Simulation summary

Crystal, Symmetry, System, Method, Remark, net magnetic moment of the defect with charge -4 [Bohr magnetons]
tetragonal HfSiO4, I41/amd, fluorine at the oxygen position complexed with an interstitial hydrogen atom, HSE06, some electrons of F_O–H_i(-4) may be the host's own, 0